Computed values

Compound  Symmetry  System  Theory  Remark  Result
wurtzite AlN  -  diffusion of interstitial Co, singly positive, unpaired electrons: 2  RPA+ on HSE06's orbitals  this method missed its lab check  activation energy for migration in the (0 0 1) plane 1.68 eV
InNaRb₂Cl₆  Fm-3m, no. 225  -  DFT-HSE06  -  calculated E_gap 4.64 eV
InVO4  Cmcm  -0.8% uniaxial strain along [100]  HSE06+BSE  -  binding energy of the lowest Q = 0 exciton 1.077 eV; first bright exciton energy E_X 3.799 eV; BSE refractive index at 589 nm 2.097
SnSr₂S₃  C2/c, no. 15  -  GLLB-SC  doubtful  reciprocal of the direction-averaged inverse hole effective mass 0.578 m_e